{"formula": "Cr2C", "sg": "P-3m1", "xc": "r2SCAN", "energy above the convex hull [meV atom⁻¹]": 82, "atomisation energy per atom [eV atom⁻¹]": 4.78, "electronic DOS g(E_F) [per eV per atom]": 0.71, "Sommerfeld parameter γ from the bare DOS at E_F [mJ/(mol K²)]": 5.04, "mass per unit volume [g/cm³]": 6.35}
{"formula": "Zr8Co2N", "sg": "C2/m", "xc": "PBEsol+DMFT at 600 K with a fixed double counting", "magnetic-ion character at the poorer band edge in DMFT, set to 0 if gapless or if a wide band determines the gap [%]": 0.00, "electronic heat capacity coefficient by DMFT [mJ/(mol K²)]": 29.5}
{"formula": "DyAl", "sg": "Pbcm", "xc": "r2SCAN", "energy above the convex hull [meV atom⁻¹]": 0.0, "electronic DOS g(E_F) [per eV per atom]": 0.54, "Sommerfeld parameter γ from the bare DOS at E_F [mJ/(mol K²)]": 2.56, "mass per unit volume [g/cm³]": 6.80, "observed": "density = 6.783 g/cm³ (rhombic, X-ray density)"}
{"formula": "Y2TaC2", "sg": "C2/c", "xc": "r2SCAN", "energy above the convex hull [meV atom⁻¹]": 0.0, "atomisation energy per atom [eV atom⁻¹]": 6.85, "electronic DOS g(E_F) [per eV per atom]": 0.39, "Sommerfeld parameter γ from the bare DOS at E_F [mJ/(mol K²)]": 4.60, "mass per unit volume [g/cm³]": 7.34, "formation energy with SOC [eV atom⁻¹]": -0.567}
{"formula": "A15 V3Pd", "xc": "PBEsol", "linear CTE α_avg (300 K) [ppm/K]": 7.437, "thermodynamic Grüneisen parameter γ_th at 300 K": 1.618, "C_p(300 K) [J/(mol K)]": 97.16, "absolute entropy at 298.15 K [J/(mol K)]": 117.28}
{"formula": "Sr2LaZn9", "sg": "R-3m", "xc": "r2SCAN", "energy above the convex hull [meV atom⁻¹]": 62, "atomisation energy per atom [eV atom⁻¹]": 1.97, "electronic DOS g(E_F) [per eV per atom]": 0.47, "Sommerfeld parameter γ from the bare DOS at E_F [mJ/(mol K²)]": 13.2, "mass per unit volume [g/cm³]": 6.26}
{"formula": "CaAu12", "sg": "I4/mmm", "xc": "r2SCAN", "energy above the convex hull [meV atom⁻¹]": 30, "atomisation energy per atom [eV atom⁻¹]": 3.50, "electronic DOS g(E_F) [per eV per atom]": 0.23, "Sommerfeld parameter γ from the bare DOS at E_F [mJ/(mol K²)]": 7.2, "mass per unit volume [g/cm³]": 15.99, "formation energy with SOC [eV atom⁻¹]": -0.180}
{"formula": "RbCu3S2", "sg": "C2/m", "xc": "r2SCAN", "phonon entropy S_ph(50 K) [J/(mol K)]": 38.4, "phonon entropy S_ph(100 K) [J/(mol K)]": 96.6, "phonon entropy S_ph(200 K) [J/(mol K)]": 180.0, "phonon entropy S_ph(298 K) [J/(mol K)]": 234.6, "phonon entropy S_ph(600 K) [J/(mol K)]": 336.6, "phonon entropy S_ph(1000 K) [J/(mol K)]": 412.2}
{"formula": "ordered SrGa1.5Al2.5", "sg": "Ibam", "xc": "r2SCAN", "energy above the convex hull [meV atom⁻¹]": 12, "atomisation energy per atom [eV atom⁻¹]": 3.39, "electronic DOS g(E_F) [per eV per atom]": 0.21, "Sommerfeld parameter γ from the bare DOS at E_F [mJ/(mol K²)]": 2.45, "mass per unit volume [g/cm³]": 4.03}
{"formula": "Hf2Ni3Al9", "sg": "C2/c", "xc": "r2SCAN", "energy above the convex hull [meV atom⁻¹]": 68, "atomisation energy per atom [eV atom⁻¹]": 4.72, "electronic DOS g(E_F) [per eV per atom]": 0.36, "Sommerfeld parameter γ from the bare DOS at E_F [mJ/(mol K²)]": 11.8, "mass per unit volume [g/cm³]": 6.25, "formation energy with SOC [eV atom⁻¹]": -0.500}
{"formula": "Mg5In4Sn2", "sg": "Pbam", "xc": "r2SCAN", "energy above the convex hull [meV atom⁻¹]": 87, "atomisation energy per atom [eV atom⁻¹]": 2.33, "electronic DOS g(E_F) [per eV per atom]": 0.38, "Sommerfeld parameter γ from the bare DOS at E_F [mJ/(mol K²)]": 9.8, "mass per unit volume [g/cm³]": 5.16, "formation energy with SOC [eV atom⁻¹]": -0.088}
{"formula": "TaB2", "sg": "R-3m", "xc": "PET-OMAD-S (machine-learned potential)", "absolute entropy at 298.15 K [J/(mol K)]": 48.45, "observed": "TaB2 (P6/mmm): standard entropy = 44.4 J/(mol K) (298 K)"}
{"formula": "HfCu2P2", "sg": "P-3m1", "xc": "r2SCAN", "energy above the convex hull [meV atom⁻¹]": 0.0, "atomisation energy per atom [eV atom⁻¹]": 4.90, "electronic DOS g(E_F) [per eV per atom]": 0.10, "Sommerfeld parameter γ from the bare DOS at E_F [mJ/(mol K²)]": 1.20, "mass per unit volume [g/cm³]": 8.03, "formation energy with SOC [eV atom⁻¹]": -0.709}
{"formula": "Y8RhZn2", "sg": "C2/m", "xc": "r2SCAN", "energy above the convex hull [meV atom⁻¹]": 57, "atomisation energy per atom [eV atom⁻¹]": 4.04, "electronic DOS g(E_F) [per eV per atom]": 0.60, "Sommerfeld parameter γ from the bare DOS at E_F [mJ/(mol K²)]": 15.6, "mass per unit volume [g/cm³]": 5.34}
{"formula": "Ni4(PO4)3", "sg": "P21/c", "xc": "r2SCAN+U, harmonic", "ratio of upper to lower edge of the lowest phonon band gap (r2SCAN+U, 1 if no gap)": 1.04, "zero-point vibrational energy (ZPVE) calculated with r2SCAN+U [meV atom⁻¹]": 86.7, "phonon entropy at 298 K calculated with r²SCAN+U [J/(mol K)]": 298, "harmonic C_V per unit volume at 298 K from r2SCAN with a Hubbard U correction [MJ/(m³·K)]": 2.598}
{"formula": "Hf4AuZnN2", "sg": "P-6m2", "xc": "r2SCAN", "energy above the convex hull [meV atom⁻¹]": 103, "atomisation energy per atom [eV atom⁻¹]": 6.10, "electronic DOS g(E_F) [per eV per atom]": 0.44, "Sommerfeld parameter γ from the bare DOS at E_F [mJ/(mol K²)]": 8.32, "mass per unit volume [g/cm³]": 13.29, "formation energy with SOC [eV atom⁻¹]": -1.115}